DFT results

crystal & symmetry & method & remark & result \\
\hline
Al2Si13P2S2 & P-4m2 & HSE06+D3 & - & magnetic moment per formula unit 0.00 μB \\
Li5Pd4Zn2Ga7 intermetallic & P-3m1 & r2SCAN meta-GGA & - & magnetic moment 0.00 μB/formula unit \\
TlBa2TaO6 (thallium barium tantalum oxide) & Fm-3m & r2SCAN+rVV10 & - & net magnetic moment 0.00 μB/formula unit \\
Ti2MnOs intermetallic & Fm-3m & r2SCAN meta-GGA & - & magnetic moment 0.70 μB/formula unit \\
Ti3W3P2 & Fmm2 & DFT (PBE) & - & total magnetic moment 0.00 μB/formula unit \\
sodium chromite & Fd-3m & r2SCAN meta-GGA & - & magnetic moment 0.00 μB/formula unit \\
Sc3HfN4 (scandium hafnium nitride) & Pm-3m & r2SCAN meta-GGA & - & total magnetic moment per formula unit 0.00 μB \\
AgB3O5 & Pna21 & HSE06 hybrid DFT & - & total magnetic moment per formula unit 0.00 μB \\
MnPd4Ni4 intermetallic & I4/mmm & HSE06 hybrid DFT & another spin order may be lower & magnetic moment 8.51 μB per formula unit \\
Cs2Pu3RuO12 (cesium plutonium ruthenium oxide) & C2/m & r2SCAN meta-GGA & - & total magnetic moment per formula unit 10.00 μB \\
VNi2PO7 & Cm & OFR2 & other calculations of this phase find no net moment & net magnetic moment 4.00 μB per formula unit \\
half-Heusler InLiGe & F-43m & r2SCAN meta-GGA & - & net magnetic moment 0.00 μB/formula unit \\
Cs2KTlBr6 (cesium potassium thallium bromide) & Fm-3m & r2SCAN+rVV10 & - & magnetic moment 0.00 μB per formula unit \\
CdMnZnTe3 (cadmium manganese zinc telluride) & Imm2 & AM05 & other calculations of this phase find no net moment & total spin moment 5.00 μB/formula unit \\
zirconium tritelluride & P21/m & r2SCAN+rVV10 & - & net moment 0.00 μB/formula unit \\
lithium chromium titanate & Imma & r2SCAN+U & - & net magnetic moment 0.00 μB per formula unit \\